Calculated properties

[DFT (PBEsol)] kotulskite (palladium monotelluride) (P63/mmc), (11-20) slab, slab thickness = 10.4 Å: DOS within ~0.2 eV of EF = 0.585 states/eV per atom